First-principles data

Ti$_{4}$TaV$_{3}$Si$_{8}$ (space group Pmm2), neutral titanium vacancy (site 3 of 4), 32-atom cell / DFT-PBEsol / density of states within about 0.4 eV of the Fermi energy: 0.662 states/eV per atom
HfZr$_{2}$B$_{6}$ (space group P$\bar{3}$1m) / r2SCAN+SOC / density of states within about 0.4 eV of the Fermi energy: 0.094 states/eV per atom
SmO$_{2}$ (space group C2/m) / PBEsol+SOC / density of states within about 0.4 eV of the Fermi energy: 1.915 states/eV per atom / largest single-site spin moment (m$_{max}$): 4.957 μ_B / maximum absolute local orbital moment: 2.021 μ_B
ordered Sr$_{2.5}$Ca$_{0.5}$Ag$_{2}$Hg (space group C2/m) / DFT (LDA) / density of states within about 0.4 eV of the Fermi energy: 0.675 states/eV per atom
Au$_{6}$AgSn$_{5}$ (space group Pm), silver-site magnesium, 1 in 4 / DFT-PBEsol / density of states within about 0.4 eV of the Fermi energy: 0.364 states/eV per atom
Zr$_{4}$C$_{2}$SbS (space group P$\bar{6}$m2), zirconium-site hafnium (site 1 of 2), 1 in 16 / MS-B86bl / density of states within about 0.4 eV of the Fermi energy: 0.370 states/eV per atom
VMo$_{6}$ (space group R$\bar{3}$m), neutral molybdenum vacancy (next to 5 Mo and 3 V), 28-atom cell / DFT-HSE06 / density of states within about 0.4 eV of the Fermi energy: 0.498 states/eV per atom
SrLa2InN (space group P4/mmm) / OFR2 / density of states within about 0.4 eV of the Fermi energy: 0.576 states/eV per atom
Cr2NiAg (space group P4/mmm) / HSE03 / density of states within about 0.4 eV of the Fermi energy: 0.681 states/eV per atom / largest single-site spin moment (m$_{max}$): 3.540 μ_B
NbPd$_{6}$Zn (space group P4/mmm), neutral antisite niobium on the zinc sublattice, 32-atom cell / r2SCAN+SOC / density of states within about 0.4 eV of the Fermi energy: 0.319 states/eV per atom
Sc$_{5}$SiS$_{4}$ (space group I4/m) / HSE12s / density of states within about 0.4 eV of the Fermi energy: 0.341 states/eV per atom
L12 PdCu3 (space group Pm-3m), Ru substituting for Pd, 1 in 8 / DFT (LDA) / density of states within about 0.4 eV of the Fermi energy: 0.522 states/eV per atom